When orthorhombic CrHfP [Pnma] is calculated with DFT (LDA) (remark: other calculations of this phase find no net moment), the magnetic moment is 0.75 μB/formula unit.